DFT results

compound; symmetry; theory; result
SnHf4Ge3Te4; P-42m; DFT (r2SCAN); "unit cell volume 290.8 Å³; number of formula units Z 1"
RhCoTi6; Pm-3; DFT-PBE; "unit cell volume (8 atoms) 123.0 Å³; volume per atom 15.37 Å³"
CdY2Ge2; P4/mbm; DFT (r2SCAN); "unit cell volume (10 atoms) 223.5 Å³; volume per atom 22.35 Å³"
Cu4PdSc; F-43m; r2SCAN+rVV10; "unit cell volume 318.0 Å³; number of atoms in the cell 24"
TbNaTe2; R-3m; PBE0-1/3; unit cell volume (hexagonal axes, Z = 3) 382.4 Å³
Na2TlTaSe4; I-42m; DFT-PBEsol; unit cell volume (16 atoms) 426.3 Å³
monoclinic WNiO4; -; AM05; "unit cell volume (12 atoms) 124.7 Å³; volume per atom 10.39 Å³"
W2CsC6; Fd-3m; DFT-PBE; unit cell volume (Z = 8) 1523 Å³
Pb4SeTe3; R-3m; DFT-PBEsol; "unit cell volume (hexagonal axes) 781.9 Å³; number of formula units Z 3"
PdK2H4; I4/mmm; r2SCANh; "unit cell volume (14 atoms) 258.9 Å³; volume per atom 18.49 Å³"
hcp Cu; -; DFT-PBEsol; unit cell volume (2 atoms) 22.82 Å³
Li2Ge2Se3; C2/m; PET-MAD-S 1.6 (machine-learned potential); "unit cell volume 328.6 Å³; number of formula units Z 2"